Calculated properties

DFT-r2SCAN predicts that monoclinic Y4TaN5 [#12] has a volumetric mass density of 7.47 g cm⁻³, an E_hull (compound itself excluded from the hull) of 47 meV/atom, a cohesive energy (E_coh) of 6.62 eV atom⁻¹ and an electronic DOS g(EF) of 0.20 per eV per atom.